DFT results

HSE06 gives SrMgAg2 (R-3m) a unit cell volume (hexagonal axes) of 323.3 Å³, a number of formula units Z of 3 and a volume per atom of 26.94 Å³.

rVV10 gives PbBr3 (#12) a conventional cell volume of 547.7 Å³, a number of formula units Z of 4 and a volume per atom of 34.23 Å³.

r²SCAN+rVV10 gives AgInSeS (#5) a conventional cell volume of 410.7 Å³ and a number of atoms in the cell of 16.

PBEsol gives ordered PbSn4Se2.5Te2.5 (#8) a unit cell volume of 1166 Å³, a number of atoms in the cell of 40 and a volume per atom of 29.16 Å³.

EAM (force field) predicts that Ta (tantalum metal) (#227) has a unit-cell volume of 458.9 Å³ and a number of atoms in the cell of 24.

r²SCAN gives Y3Rh2Ga3 (#63) a unit cell volume of 652.5 Å³ and a number of atoms in the cell of 32.

HSE06 gives Sr2AgCd (P21/m) a volume of the unit cell of 278.2 Å³ and a number of formula units Z of 2.

r²SCAN predicts that HfZrTi2Pd4Cu4Al4 (#121) has a cell volume of 478.6 Å³ and a number of formula units Z of 2.

MACE-MPA-0 (machine-learned potential) predicts that Ti2CoAl (#160) (remark: doubtful: it relaxed to a cell whose proportions differ from the given one's by over 8%) has a unit cell volume (hexagonal axes) of 180.8 Å³ and a number of formula units Z of 3.

LDA gives InGa2Sb3 (#186) a unit cell volume (12 atoms) of 357.3 Å³.

LDA gives CoReO4 (#65) a unit cell volume of 112.5 Å³, a number of atoms in the cell of 12 and a volume per atom of 9.379 Å³.

GFN1-xTB (tight binding) gives wurtzite SiGe (#186) a cell volume of 92.63 Å³ and a number of formula units Z of 2.

LDA predicts that PbCd4Te5 (C2/m) has a conventional cell volume of 540.0 Å³ and a number of atoms in the cell of 20.

r²SCAN+SOC predicts that YC (yttrium monocarbide) (#225) has a unit cell volume (Z = 4) of 131.6 Å³.

r²SCAN gives Ho2RuIr3 (#194) a unit cell volume of 210.4 Å³ and a number of formula units Z of 2.

PBEsol gives Ga4BiSb3 (#215) a unit cell volume of 234.4 Å³ and a number of atoms in the cell of 8.